Simulation summary

At the r²SCAN level, HfGa4Al (No. 11) shows a Ga–Ga nearest-neighbor distance of 2.63 Å, a minimum Ga–Al interatomic distance of 2.72 Å and a minimum Hf–Ga interatomic distance of 2.79 Å.

At the DFT-LDA level, BaSrPb2Se4 (P2/m) shows an E_form of -1.28 eV atom⁻¹.